compound & space group & system & experimental value & method & result \\
\hline
Mn₂SnV₃P₆O₂₄ & No. 1 & - & - & r2SCAN+U & C24 3.5 GPa; C25 -4.6 GPa; C26 12.3 GPa; C34 7.4 GPa; C35 -12.1 GPa; C36 4.9 GPa \\
wolframite-type magnesium molybdate & - & - & MgMoO4 (C2/m): static permittivity = 7.07 (ceramic, microwave frequency) & GGA-PBEsol & static dielectric constant 15.0 \\
rubidium hexafluorohafnate & No. 164 & - & - & r²SCAN & n(Rb 4p) per atom summed over filled states 6.0; occupied Rb 4p band centre relative to the VBM -6.25 eV; n(Hf 5d) per atom summed over filled states 1.5; occupied Hf 5d band centre relative to the VBM -1.91 eV; n(F 2p) per atom summed over filled states 5.6; occupied F 2p band centre relative to the VBM -0.91 eV \\
PdNi₂La₆ & No. 71 & neutral nickel-site vacancy (V_Ni), Wyckoff position 4g (0, 0.13, 0), Ni-rich limit & - & r²SCAN & E_f (unrelaxed) 1.09 eV; change in net magnetic moment 0.0 μB \\